Sc$_{6}$Se$_{5}$ [C2/m, monoclinic] / r²SCAN / net magnetic moment: 0.00 μB per formula unit
Y$_{8}$Pd$_{2}$Au [C2/m, monoclinic] / r²SCAN / net magnetic moment: 0.73 μB per formula unit
ZrWO$_{5}$ [C2/m, monoclinic] / r²SCAN+rVV10 / net magnetic moment: 0.00 μB per formula unit
Li$_{7}$NiN$_{2}$ [R$\bar{3}$m, rhombohedral] / r²SCAN / net magnetic moment: 0.00 μB per formula unit
Zr$_{2}$Mn$_{4}$BeN$_{2}$ [Ama2, orthorhombic] / r²SCAN+rVV10 / net magnetic moment: 0.43 μB per formula unit
K$_{2}$Sn$_{2}$S$_{3}$ [I2$_{1}$3, cubic] / r²SCAN+rVV10 / net magnetic moment: 0.00 μB per formula unit
Sr2CuPtO6 [R-3] / r²SCAN / net magnetic moment: 3.0 μB per formula unit
NiSi(BO$_{3}$)$_{2}$ [R$\bar{3}$, rhombohedral] / r²SCAN+U (remark: the magnetic order is undecided) / net magnetic moment: 2.0 μB per formula unit